Task: estimate the optB86b-vdW result for HfGe in Fm-3m, No. 225.
Answer: volume of the unit cell 159.0 Å³ and number of atoms in the cell 8

Task: estimate the r²SCAN+rVV10 result for Pb2SI2 in R-3m.
Answer: volume of the unit cell (hexagonal axes, Z = 3) 525.3 Å³

Task: estimate the SevenNet-l3i5 (machine-learned potential) result for double perovskite WCdBa2O6.
Answer: volume of the unit cell (Z = 4) 613.8 Å³ and volume per atom 15.34 Å³

Q: What does LDA give for Ga2O2Se in I4/mmm, No. 139?
A: The volume of the unit cell is 130.2 Å³ and the number of formula units Z is 2.

Task: estimate the SevenNet-l3i5 (machine-learned potential) result for chalcopyrite AlCuSe2 in I-42d, No. 122.
Answer: volume of the unit cell 355.1 Å³ and number of atoms in the cell 16

Q: What does r²SCAN give for Mn2Pt9Au in P4/mmm?
A: The volume of the unit cell is 182.8 Å³ and the number of formula units Z is 1.

Task: estimate the r²SCAN result for Ca2AuAs2 in P-6m2.
Answer: volume of the unit cell (5 atoms) 126.1 Å³

Task: estimate the r²SCAN result for VGdO4 in P4/nbm, No. 125.
Answer: volume of the unit cell (12 atoms) 144.8 Å³

Q: What does GGA-PBEsol give for Sc2InN3 in P-3m1?
A: The volume of the unit cell (6 atoms) is 69.58 Å³.

Task: estimate the r²SCAN result for Mo2AgYO8 in C2/m, No. 12.
Answer: volume of the unit cell (Z = 4) 605.8 Å³

Q: What does MACE-MPA-0 (machine-learned potential) give for CaRuO2S in P4/mmm?
A: The volume of the unit cell is 78.66 Å³ and the number of formula units Z is 1.

Q: What does r²SCAN give for wurtzite GaN in P63mc?
A: The volume of the unit cell is 45.48 Å³, the number of formula units Z is 2 and the volume per atom is 11.37 Å³.

Task: estimate the r²SCAN result for SnRu2Cr in Fm-3m, No. 225 (remark: not the ground state).
Answer: volume of the unit cell 237.2 Å³ and number of formula units Z 4

Task: estimate the MACE-MPA-0 (machine-learned potential) result for ordered Hf0.25Zr0.75O2 in Pmmm, No. 47.
Answer: volume of the unit cell 158.2 Å³ and number of atoms in the cell 12

Q: What does r²SCAN give for TaBiCaSrO6 in P21, No. 4?
A: The volume of the unit cell (Z = 2) is 280.4 Å³ and the volume per atom is 14.02 Å³.

Q: What does AM05 give for SnZrHf2O8 in P-42m, No. 111?
A: The volume of the unit cell is 131.5 Å³ and the number of formula units Z is 1.

Task: estimate the MACE-MPA-0 (machine-learned potential) result for Bi2MgO4 in C2/m, No. 12.
Answer: volume of the unit cell (Z = 2) 209.7 Å³

Task: estimate the HSE result for PaLuO4 in P4/mmm, No. 123.
Answer: volume of the unit cell (6 atoms) 74.76 Å³ and volume per atom 12.46 Å³

Q: What does r²SCAN give for Pt12Pd6Rh in R-3, No. 148?
A: The volume of the unit cell (hexagonal axes, Z = 3) is 861.8 Å³.

Task: estimate the r²SCAN result for V2ZrH3 in R-3m, No. 166.
Answer: volume of the unit cell (hexagonal axes, 36 atoms) 341.3 Å³ and volume per atom 9.480 Å³

Q: What does r²SCAN give for Pt2Au4Ga in Cmmm?
A: The volume of the unit cell is 461.4 Å³ and the number of formula units Z is 4.

Task: estimate the rVV10 result for C26H16Se2 in P2/c, No. 13.
Answer: volume of the unit cell 935.4 Å³ and number of atoms in the cell 88

Q: What does r²SCAN+U give for Mn2NiCl6 in Pnnm, No. 58?
A: The volume of the unit cell (18 atoms) is 385.6 Å³.

Q: What does HSE03 give for B4NAs3 in Pmm2?
A: The volume of the unit cell is 91.83 Å³ and the number of atoms in the cell is 8.

Q: What does GGA-PBEsol give for LiSrC2N in Pm?
A: The volume of the unit cell (5 atoms) is 70.10 Å³.

Q: What does r²SCAN give for Ag6SbAsO8 in P23, No. 195?
A: The volume of the unit cell is 239.5 Å³ and the number of formula units Z is 1.

Task: estimate the r²SCAN result for Fe2Al5Ge3 in R-3m.
Answer: volume of the unit cell (hexagonal axes, 30 atoms) 513.0 Å³

Task: estimate the MACE-MPA-0 (machine-learned potential) result for ThCr2Si2-type Pd2BaAs2.
Answer: volume of the unit cell (Z = 2) 216.5 Å³ and volume per atom 21.65 Å³

Task: estimate the r²SCAN result for RbB3O5 in P212121, No. 19.
Answer: volume of the unit cell (36 atoms) 449.6 Å³

Q: What does r²SCAN+rVV10 give for wurtzite-derived BeCN2?
A: The volume of the unit cell (16 atoms) is 97.92 Å³ and the volume per atom is 6.120 Å³.

Task: estimate the PET-OMAD-S (machine-learned potential) result for InAl2P3 in Imm2.
Answer: volume of the unit cell (Z = 2) 263.3 Å³

Task: estimate the GGA-PBEsol result for PtFe3Hf4 in Pmmm, No. 47.
Answer: volume of the unit cell (8 atoms) 125.5 Å³ and volume per atom 15.69 Å³